C4H12AgNS5 (Cc, monoclinic); r2SCAN+rVV10; C46 1.8 GPa
Pb2EuAl3O8 (Pn-3m, cubic); DFT-r2SCAN; C11 146 GPa; C12 81.7 GPa; C44 64.4 GPa
MoNiIr (P21/m); DFT-r2SCAN; C46 -10.8 GPa
Cu2MoO4 (Fd-3m); DFT-r2SCAN (remark: elastically unstable); C11 105 GPa; C12 135 GPa; C44 26.4 GPa
IrTa(PO4)3 (P1, triclinic); DFT-r2SCAN; C11 115 GPa; C12 27.8 GPa; C13 51.4 GPa; C22 110 GPa; C23 48.2 GPa; C33 96.6 GPa
La2Pd3AgSn4 (P-4m2); DFT-r2SCAN; C11 142 GPa; C12 55.2 GPa; C13 84.2 GPa; C33 128 GPa; C44 28.5 GPa; C66 28.3 GPa
Rh3Te4 (C2/m); DFT-r2SCAN; C46 1.3 GPa
Sc2Pt4AlSi (Amm2); DFT-r2SCAN; C11 369 GPa; C12 139 GPa; C13 98.6 GPa; C22 211 GPa; C23 160 GPa; C33 226 GPa